Computed values

HfRuNiSi2 (space group I-4m2) | PET-OMat-S (machine-learned potential) | average volume per atom: 14.5 A^3/atom
Pd2AuCuSn (space group P3m1) | r²SCAN | average volume per atom: 17.9 A^3/atom